Computed values

We ran DFT-r2SCAN on Pr2Rh3Si (space group No. 166) and found that its energy above hull is 58 meV/atom, its states at Fermi level is 0.50 per eV per atom, its unenhanced Sommerfeld coefficient is 7.08 mJ/(mol K²) and its density is 9.33 g/cm³.
We ran DFT-r2SCAN on Au4BiIn (space group No. 216) and found that its energy above hull is 88 meV/atom, its cohesive energy is 3.08 eV/atom, its states at Fermi level is 0.32 per eV per atom, its unenhanced Sommerfeld coefficient is 4.62 mJ/(mol K²) and its density is 14.7 g/cm³.
When LaNi2P4 (space group No. 139) is calculated with DFT-r2SCAN, the energy above hull is 45 meV/atom, the cohesive energy is 4.65 eV/atom, the states at Fermi level is 0.24 per eV per atom, the unenhanced Sommerfeld coefficient is 4.06 mJ/(mol K²) and the density is 5.42 g/cm³.
When Ag3CaIn2 (space group No. 12) is calculated with DFT-r2SCAN, the energy above hull is 34 meV/atom, the cohesive energy is 2.84 eV/atom, the states at Fermi level is 0.35 per eV per atom, the unenhanced Sommerfeld coefficient is 4.92 mJ/(mol K²) and the density is 7.47 g/cm³.
When Al2CrV5 (space group No. 139) is calculated with DFT-r2SCAN, the energy above hull is 99 meV/atom, the cohesive energy is 4.41 eV/atom, the states at Fermi level is 0.58 per eV per atom, the unenhanced Sommerfeld coefficient is 10.96 mJ/(mol K²) and the density is 5.50 g/cm³.
We ran DFT-r2SCAN on Cu2PPt2 (space group No. 37) and found that its energy above hull is 97 meV/atom, its cohesive energy is 4.77 eV/atom, its states at Fermi level is 0.33 per eV per atom, its unenhanced Sommerfeld coefficient is 3.85 mJ/(mol K²), its density is 13.19 g/cm³ and its formation energy with spin-orbit coupling is -0.240 eV/atom.
When Cu3GaPt12 (space group No. 123) is calculated with DFT-r2SCAN, the energy above hull is 19 meV/atom, the cohesive energy is 5.37 eV/atom, the states at Fermi level is 0.80 per eV per atom, the unenhanced Sommerfeld coefficient is 30.2 mJ/(mol K²), the density is 18.55 g/cm³ and the formation energy with spin-orbit coupling is -0.189 eV/atom.
We ran DFT-r2SCAN on Cu7Ni4Rh (space group No. 2) and found that its energy above hull is 60 meV/atom, its cohesive energy is 4.22 eV/atom, its states at Fermi level is 0.69 per eV per atom, its unenhanced Sommerfeld coefficient is 19.6 mJ/(mol K²) and its density is 9.54 g/cm³.
We ran DFT-r2SCAN on SrMg12 (space group I4/mmm) and found that its energy above hull is 6 meV/atom, its cohesive energy is 1.75 eV/atom, its states at Fermi level is 0.34 per eV per atom, its unenhanced Sommerfeld coefficient is 10.5 mJ/(mol K²) and its density is 1.95 g/cm³.
We ran DFT-r2SCAN on TaNiAu2 (space group P4mm) and found that its energy above hull is 90 meV/atom, its cohesive energy is 4.94 eV/atom, its states at Fermi level is 0.61 per eV per atom, its unenhanced Sommerfeld coefficient is 5.80 mJ/(mol K²), its density is 16.72 g/cm³ and its formation energy with spin-orbit coupling is -0.087 eV/atom.
We ran DFT-r2SCAN on V2Ni6Ru (space group C2/m) and found that its energy above hull is 45 meV/atom, its cohesive energy is 4.99 eV/atom, its states at Fermi level is 0.96 per eV per atom, its unenhanced Sommerfeld coefficient is 20.43 mJ/(mol K²) and its density is 9.09 g/cm³.
When Li3Al2 (space group R-3m) is calculated with DFT-r2SCAN, the energy above hull is 0.0 meV/atom, the cohesive energy is 2.58 eV/atom, the states at Fermi level is 0.19 per eV per atom, the unenhanced Sommerfeld coefficient is 2.20 mJ/(mol K²) and the density is 1.53 g/cm³.